First-principles data

Formula; Space group; System; Theory; Remark; Result
ordered Ta1.8Nb0.2O5; #82; (100) face, outermost layer a half layer of O, subsurface TaO, from the bulk band edges; HSE06; -; surface electron affinity 4.09 eV
ordered GaSn0.5Ge0.5S3; #43; -; r2SCAN, corrected for spin-orbit coupling; -; E_form -0.59 eV per atom
Sr3LaP3; #198; (110) face, outermost layer P, subsurface Sr2P; r2SCAN+rVV10; -; "occupied surface-state level above the bulk VBM 0.23 eV; E_CBM − ESS (lowest unoccupied surface state) 0.68 eV; tensile surface stress τ averaged over in-plane directions -0.5 N/m"
Sc2IrAl3; #194; -; r2SCAN; -; "saturation magnetization 0.031 T; spin polarization at the Fermi level -13 %"
MgInVCl6; #149; (11-20) face, 6.3 Å slab; optB88-vdW; -; maximum site-projected spin moment 1.946 μB
Sc2ZrRh3; #65; -; r2SCAN; -; "real part of the relative permittivity at 633 nm -3.0; imaginary part of the dielectric function at 633 nm 12"
wurtzite zinc oxide; -; nearest-neighbor Na_{Zn}–N_{O} pair; HSE06; a level of Na_Zn may be missing; "binding energy for EF at midgap (positive = bound) 0.36 eV; binding energy for EF at the CBM (positive = bound) -0.78 eV; binding energy for neutral pair from neutral constituents (positive = bound) 1.17 eV"
HfTi2V6Mn3; #71; ε_biax = -3.6% in the (001) plane; PET-OMat-S (machine-learned potential); -; wavenumber of the lowest-lying optical phonon at the Brillouin zone centre (negative if imaginary) 131.2 cm-1
Zr6C3O2N; #12; -; r2SCAN; -; C46 21.3 GPa
Tl3MnPa2S6; #12; -; r2SCAN+rVV10; -; "electron occupation of the 5f subshell per protactinium atom 1.8; centroid of the occupied Pa 5f PDOS (E_VBM = 0) -1.33 eV; electron occupation of the 3p subshell per sulfur atom 4.5; centroid of the occupied S 3p PDOS (E_VBM = 0) -3.95 eV"
NaFeO3; #148; -; r2SCAN+U; -; "hull distance 78 meV per atom; crystal density 3.81 g/cm3"
TiVC; #62; -; r2SCAN; -; "rigidity modulus 110 GPa; modulus of elasticity in tension 277 GPa; negative ratio of transverse to axial strain 0.25; crystal density 5.15 g/cm3; bulk modulus of elasticity 187 GPa; Ranganathan–Ostoja-Starzewski anisotropy index 1.7"
Sb2S2Te; #160; 2D slab, 2 monolayers; rVV10; -; cleavage energy 0.50 J/m²
TiGa2Al; #139; -; HSE06; -; "second-order elastic constant C13 51.77 GPa; second-order elastic constant C33 216.6 GPa; second-order elastic constant C44 88.10 GPa; νH 0.191; polycrystalline longitudinal sound velocity 6.328 km/s; S-wave velocity of the polycrystalline material 3.913 km/s"
ordered Mg0.5Zn0.5Ni2; #216; -; r2SCAN; metallic, and in good metals electrons carry most of the heat; "Pugh's ductility index (B/G) 2.32; longitudinal acoustic velocity 5.78 km/s; transverse elastic wave velocity vt 3.02 km/s; Debye sound velocity vD 3.38 km/s; Debye characteristic temperature 437 K; κ_min 1.2 W m-1 K-1"
PbZn3Se4; #215; -; TM; -; E_form -0.41 eV per atom
BaPTe3; #14; -; HSE06; -; "high-frequency dielectric constant ε∞ 7.76; refractive index 2.79; optical birefringence 0.109; sub-gap reflectivity R 0.222; electronic polarisability 28.9 Å³ per formula unit"
C16H12Cl2CoN8; #2; -; r2SCAN+rVV10; -; "C11 26.7 GPa; C12 13.4 GPa; C13 12.7 GPa; C22 50.4 GPa; C23 8.3 GPa; C33 41.0 GPa"
Ba3In2As2P2; #8; ε_biax = -1.5% in the (001) plane; SOGGA; -; "strain energy 3.488 meV per atom; average in-plane stress (σxx + σyy)/2 (tensile > 0) -1.250 GPa"
CoAuS2; #166; holes; r2SCAN + spin-orbit coupling; The undoped crystal's own electrons and holes change the coefficient by 10 μV/K or more up to 10¹⁹ per cm³ at 600 K and up to 10²⁰ at 900 K, and the second set's often at heavier doping and lower temperature too. Those values, of which some even have their sign reversed, hang on the gap, and on giving electrons and holes the same relaxation time. r2SCAN usually makes a gap too narrow. HSE06 gives these bands a gap of 1.19 eV; peak τ-scaled power factor σS²/τ at 300 K under the constraint abs(S) ≥ 100 μV K⁻¹ 6.3 ×10¹⁰ W/(m K² s)
Y3NiIn3Sn2; #189; -; r2SCAN; -; "plasma frequency ωp 2.63 eV; square root of the mean-square Fermi velocity 3.70 ×10⁵ m/s; ρ·λ 30.2 ×10⁻¹⁶ Ω m²; plasma frequency along the direction where it is lowest 2.61 eV; ħω_p (max) 2.69 eV; ρλ product along the best axis 28.2 ×10⁻¹⁶ Ω m²"
C11H15N3O2; #15; -; r2SCAN+rVV10 shifted to the HSE06 gap; -; "n(0) 1.84; high-frequency dielectric constant ε∞ 3.37; index of refraction at 589 nm 1.93; long-wavelength Δn 0.551; birefringence Δn at 589 nm 0.695; Abbe's number 10"
Ca3NiPt8; R-3m; -; r2SCAN; -; "R(450 nm) 53 %; R(550 nm) 62 %; R(633 nm) 65 %; R(650 nm) 65 %"
Y2NbRu2; Immm; -; r2SCAN; -; "ε2^inter(3 eV) 18; ε2^inter(5 eV) 7.8"